Simulation summary

crystal  symmetry  method  remark  energy of mixing from In2TeS4 and In2SeS4 in the I4/m structure [meV/atom]
In6TeSe2S12  I4/m  B3LYP  doubtful: it includes the strain energy of another functional's geometry  3.484